LDA gives ordered Ga₀.₅Al₀.₅O (No. 166) (remark: doubtful: it includes the strain energy of another functional's geometry) an energy of formation of -2.57 eV per atom. r2SCAN+rVV10 shifted to the HSE06 gap predicts that palladium gold fluoride (PdAu₂F₆) (No. 2) has a calculated onset above band gap of 0.12 eV, an onset of direct absorption at 10 per μm of 2.58 eV, a direct absorption at 589 nm of 3.9 per μm and an efficiency of an ideal solar cell 0.5 μm thick by direct absorption of 21.5 %. HSE06 gives the Y-Zn-Al compound YZnAl (No. 194) (on the lattice of YZnSn) a calculated band gap of 0.00 eV. r²SCAN predicts that silver gallium sulfide (AgGa₅S₈) (No. 111) (at 600 K) has a frequency below which heat is carried in 100 nm grains (50%) of 77 cm-1 and a frequency below which heat is carried in 100 nm grains (90%) of 130 cm-1. SG4 gives mercury(II) telluride (No. 216) (+1% uniaxial strain along [111]) a calculated band gap of 0.00 eV. Measurements on unstrained HgTe (F-43m) find a band gap of 0.0 eV (300 K). r2SCAN+U predicts that EuCuScS3 (Cmcm) has a Curie Weiss temperature of 16 K. r2SCAN+rVV10 gives TaSi₂(101̄1) (P6₄22) on top of InPO₄(011) (Cmcm) a shortest distance across of 1.68 Å and an interface dipole of -0.95 eV. r²SCAN gives Ti₃MgO₄N₂ (No. 1) a shear modulus of 96 GPa and a Young's modulus of 248 GPa. HSE06 with spin–orbit coupling gives MgS/In0.75Al0.25P on Ge(110) a hole barrier from the first layer into the second of -2.174 eV, a calculated first layer's gap of 4.534 eV and a calculated second layer's gap of 1.922 eV. PBEsol gives the Rh-Ni-Al compound RhNi₂Al₃ (No. 164) a lowest optical phonon at the zone centre (negative if imaginary) of 140.3 cm⁻¹, a resistivity from phonons at 300 K (in the basal plane) of 10.65 μΩ cm, a resistivity from phonons at 300 K (along c) of 10.14 μΩ cm, an electron-phonon coupling constant λ of 0.414 and an electrons' mean free path at 300 K of 12.03 nm. r²SCAN predicts that cesium rubidium uranium oxide (CsRbUO₄) (No. 107) has an energy above hull of 5 meV/atom, a cohesive energy of 5.44 eV/atom, a density of 6.18 g/cm³ and a formation energy with spin-orbit coupling of -2.866 eV/atom. HSE06 with spin–orbit coupling gives mobile electrons in YbPo (No. 225) a Seebeck coefficient at 300 K (doping 1e+18 per cm³) of -447 μV/K, a Seebeck coefficient at 300 K (doping 1e+19 per cm³) of -253 μV/K, a Seebeck coefficient at 300 K (doping 1e+20 per cm³) of -90 μV/K and a Seebeck coefficient at 300 K (doping 1e+21 per cm³) of -23 μV/K. r²SCAN gives Sc2AgAu4Al (R-3m) a unscreened plasma energy of free electrons of 5.24 eV, a least unscreened plasma energy over polarisations of 5.10 eV, a lowest plasmon of 11.48 eV, a plasmonic quality −ε1/ε2 at 633 nm of 1.3, a sunlight absorbed by an opaque piece of 31 % and a daylight through a 10 nm film of 47 %. a learned potential gives Si₂₈.₄Ta₆.₂O₅₀.₉N₁₄.₄ glass a density of 3.434 g/cm³, a number density of 70.234 atoms/nm³ and a mean coordination of the cations of 4.156. r²SCAN predicts that Rb₂Si₄O₉ (No. 176) has an electron mass (in the ab plane) of 0.47 m_e and an electron mass (along c) of 0.40 m_e. r²SCAN predicts that the 193Ir Mössbauer spectrum of La-Hf-Ir-Al compound LaHfIr₂Al (No. 119) has an isomer shift against Ir metal (Ir) of 2.08 mm/s. r²SCAN gives niobium manganese iron boride (Nb₂MnFe₅B₂) (No. 127) a states at the Fermi level of 0.68 per eV per atom. r2SCAN+U+rVV10 gives RbZn2MnCl8 (P-1) an electron density of states mass of 3.1 m_e, an effective density of conduction states at 300 K of 1.4e+20 per cm³, a distance to the next conduction band of its spin of 4.74 eV, a distance to the conduction bottom of the other spin of 2.75 eV, a hole mass of 3.3 m_e and a hole density of states mass of 2.8 m_e. PBEsol predicts that ordered Ca₂Ta₀.₅Nb₀.₅N₃ (No. 5) has a lowest optical phonon at the zone centre (negative if imaginary) of -92.85 cm⁻¹. r²SCAN gives barium iridium silver germanide (BaIrAgGe) (No. 129) a field gradient Vzz (Ge) of -2.18 ×10²¹ V/m², a field gradient's asymmetry (Ge) of 0.00, a quadrupole coupling size (Ge) of 10.3 MHz and a highest NQR line (Ge) of 1.72 MHz. r²SCAN predicts that the Ca-Ag-In compound CaAg₅In (No. 119) has a width of hyperbolic range of 0.00 eV and a mean interband ε2 from 800 to 2500 nm of 47. r2SCAN with HSE06 band edges gives antisite Pb on the Ti sublattice (Pb_Ti) in lead titanium oxide (PbTi₂O₆) (No. 12) (in equilibrium with the phases into which the crystal would decompose) a formation energy with Fermi level at valence band top (charge 0) of 1.03 eV. r²SCAN gives the Ba-Rh-Pd-Ag compound Ba₆RhPd₂Ag (No. 146) a nearest neighbours (Pd–Ag) of 2.90 Å, a nearest neighbours (Ba–Rh) of 2.96 Å and a nearest neighbours (Ba–Pd) of 3.14 Å. r²SCAN predicts that Ir₃Te₄S₂ (No. 12) has an elastic constant (C46) of 7.2 GPa. r²SCAN predicts that MgTiNi2Bi2 (I-42d) has a hole mass (in the ab plane) of 0.85 m_e and a hole mass (along c) of 0.66 m_e. r2SCAN with spin–orbit coupling predicts that hole carriers in ordered W₀.₂₅Mo₀.₇₅S₂ (No. 187) (remark: The undoped crystal's own electrons and holes change the coefficient by 10 μV/K or more up to 10¹⁸ per cm³ at 900 K, and the second set's often at heavier doping and lower temperature too. Those values hang on the gap, and on giving electrons and holes the same relaxation time. r2SCAN usually makes a gap too narrow) has a Seebeck coefficient at 900 K (doping 1e+18 per cm³) of 410 μV/K, a Seebeck coefficient at 900 K (doping 1e+19 per cm³) of 397 μV/K, a Seebeck coefficient at 900 K (doping 1e+20 per cm³) of 211 μV/K and a Seebeck coefficient at 900 K (doping 1e+21 per cm³) of 83 μV/K. r²SCAN gives GaCuRhMg₃Y₃ (No. 174) a field gradient Vzz (Ga) of 3.34 ×10²¹ V/m², a field gradient's asymmetry (Ga) of 0.00, a quadrupole coupling size (Ga) of 13.8 MHz and a highest NQR line (Ga) of 6.91 MHz. QSGW gives Cs2LiNF6 (Fm-3m) (at 9 GPa) a calculated band gap of 5.99 eV. r2SCAN+rVV10 gives difluorochlorine(III) tetrafluoroborate (No. 14) an elastic constant (C46) of 3.2 GPa. r²SCAN predicts that Mg2AuGa (Fm-3m) has a states at the Fermi level per eV per atom of its element (Au 5d) of 0.070, a states at the Fermi level per eV per atom of its element (Ga 4s) of 0.082 and a states at the Fermi level per eV per atom of its element (Ga 4p) of 0.59. r²SCAN gives nickel palladium sulfide (Ni₈PdS₈) (No. 225) a unscreened plasma energy of free electrons of 3.43 eV, a lowest plasmon of 4.02 eV, a width of clear window above plasmon of 0.35 eV, a sunlight absorbed by an opaque piece of 40 %, a daylight through a 10 nm film of 28 % and a mean interband ε2 from 800 to 2500 nm of 21. r²SCAN gives Sc6AsSe5 (C2/m) a plasma frequency of 3.62 eV, a rms Fermi velocity of 4.59 ×10⁵ m/s, a resistivity times mean free path of 18.4 ×10⁻¹⁶ Ω m², a lowest plasma frequency of 3.02 eV, a highest plasma frequency of 3.99 eV and a resistivity times mean free path along best axis of 15.6 ×10⁻¹⁶ Ω m².